{"compound": "B1 PbSe", "method": "r²SCAN", "volume of the unit cell (8 atoms) [Å³]": 233.9}
{"compound": "La4Rh2Au", "space_group": "I-42d", "method": "r²SCAN", "cell volume [Å³]": 762.7, "number of atoms in the cell": 28}
{"compound": "tetragonal Ti2InN", "space_group": "P4/nmm", "method": "r²SCAN", "unit cell volume [Å³]": 118.4, "number of atoms in the cell": 8}
{"compound": "rhombohedral ordered Hg0.8Zn0.2Se0.4Te0.6", "space_group": "R3m", "method": "PET-MAD-S 1.6 (machine-learned potential)", "unit cell volume (hexagonal axes, 30 atoms) [Å³]": 951.9, "volume per atom [Å³]": 31.73}
{"compound": "monoclinic Cd3ZnSe4", "space_group": "Cm", "method": "MACE-MPA-0 (machine-learned potential)", "volume of the conventional unit cell [Å³]": 456.2, "number of formula units Z": 2}
{"compound": "tetragonal Cs2NiF4", "space_group": "I4/mmm", "method": "HSEsol", "unit cell volume (Z = 2) [Å³]": 250.2}
{"compound": "tetragonal Co2InTeSe2", "space_group": "I-4m2", "method": "r²SCAN", "cell volume V [Å³]": 305.4, "number of atoms in the cell": 12}
{"compound": "alpha-Ga2O3", "space_group": "R-3c", "method": "HSE", "volume of the conventional unit cell (hexagonal axes, Z = 6) [Å³]": 290.2, "volume per atom [Å³]": 9.672}
{"compound": "Pb2ZrGeO6", "space_group": "Pmm2", "method": "PBE+D3(BJ)", "cell volume V (Z = 1) [Å³]": 137.6, "volume per atom [Å³]": 13.76}
{"compound": "cubic perovskite BaMoO3", "space_group": "Pm-3m", "method": "SG4", "unit cell volume (Z = 1) [Å³]": 64.42}
{"compound": "rhombohedral ordered Cd0.2Zn0.8Se", "space_group": "R3m", "method": "PET-MAD-S 1.6 (machine-learned potential)", "volume of the conventional unit cell (hexagonal axes) [Å³]": 716.2, "number of atoms in the cell": 30, "volume per atom [Å³]": 23.87}
{"compound": "BaHfTe2", "space_group": "Cmcm", "method": "r²SCAN", "volume of the conventional unit cell (32 atoms) [Å³]": 1201}
{"compound": "triclinic As2S3IBr2", "space_group": "P1", "method": "r2SCAN+D4", "unit cell volume [Å³]": 514.4, "number of atoms in the cell": 16, "volume per atom [Å³]": 32.15}
{"compound": "CuGeS3", "space_group": "P21/m", "method": "r2SCAN+rVV10", "cell volume [Å³]": 205.2, "number of atoms in the cell": 10}
{"compound": "zinc-blende GaP", "space_group": "F-43m", "method": "revTPSS", "volume of the conventional unit cell (Z = 4) [Å³]": 162.4, "volume per atom [Å³]": 20.30}
{"compound": "orthorhombic KCaV2F9", "space_group": "C222_1", "method": "r2SCAN+U", "unit-cell volume [Å³]": 2161, "number of formula units Z": 12, "volume per atom [Å³]": 13.85}
{"compound": "orthorhombic WIrO4", "space_group": "Cmmm", "method": "optB88-vdW", "unit-cell volume (Z = 2) [Å³]": 135.6}
{"compound": "orthorhombic CsGaCl4", "space_group": "Ccce", "method": "GGA-PBE", "unit cell volume (24 atoms) [Å³]": 934.1}
{"compound": "tetragonal RbLi2F3", "space_group": "I4/mmm", "method": "GGA-PBEsol", "unit-cell volume [Å³]": 145.9, "number of atoms in the cell": 12}
{"compound": "tetragonal Rh2NiAl", "space_group": "P4/mmm", "method": "GGA-PBEsol", "unit cell volume (Z = 1) [Å³]": 50.24, "volume per atom [Å³]": 12.56}
{"compound": "rhombohedral MnSbS3", "space_group": "R-3", "method": "rVV10", "volume of the conventional unit cell (hexagonal axes, 30 atoms) [Å³]": 634.7, "volume per atom [Å³]": 21.16}
{"compound": "tetragonal CaSrAl7Ge", "space_group": "P4mm", "method": "PET-OMat-S (machine-learned potential)", "cell volume V (10 atoms) [Å³]": 216.2, "volume per atom [Å³]": 21.62}
{"compound": "monoclinic Ga2Se3", "method": "HSE", "unit cell volume [Å³]": 509.6, "number of atoms in the cell": 20}
{"compound": "trigonal SrSiP2", "space_group": "P3m1", "method": "rVV10", "volume of the conventional unit cell [Å³]": 108.9, "number of atoms in the cell": 4}
{"compound": "Cs3Ce2BiSe6", "space_group": "C2/m", "method": "r2SCAN+rVV10", "unit cell volume (Z = 2) [Å³]": 827.8}
{"compound": "WPN3", "space_group": "C2/c", "method": "r²SCAN", "unit cell volume [Å³]": 401.2, "number of formula units Z": 8}
{"compound": "AgAlO2", "space_group": "P63/mmc", "method": "PET-OMAD-S (machine-learned potential)", "unit cell volume [Å³]": 87.75, "number of atoms in the cell": 8}
{"compound": "rhombohedral V6C3N", "space_group": "R3", "method": "PET-MAD-S 1.6 (machine-learned potential)", "cell volume (hexagonal axes, 30 atoms) [Å³]": 299.8}
{"compound": "orthorhombic TiB", "space_group": "Pnma", "method": "GGA-PBEsol", "unit cell volume [Å³]": 83.12, "number of formula units Z": 4, "volume per atom [Å³]": 10.39}
{"compound": "monoclinic Y2CrO6", "space_group": "C2/c", "method": "r²SCAN", "conventional cell volume [Å³]": 441.4, "number of formula units Z": 4}
{"compound": "orthorhombic PtTiGeSi", "space_group": "Pmn2_1", "method": "optB86b-vdW", "unit-cell volume (Z = 2) [Å³]": 129.1}
{"compound": "tetragonal BaCuTeF", "space_group": "P4/nmm", "method": "r2SCAN+D3(BJ)", "unit cell volume [Å³]": 180.3, "number of atoms in the cell": 8}